Calculated properties

Task: estimate the HSE06 result for BiBa₂Li₂Sb (space group Imma) (+1% biaxial strain in the (001) plane).
Answer: longest Bi bond length in the first coordination shell 3.005 angstrom and lattice strain perpendicular to the (001) planes -0.801 %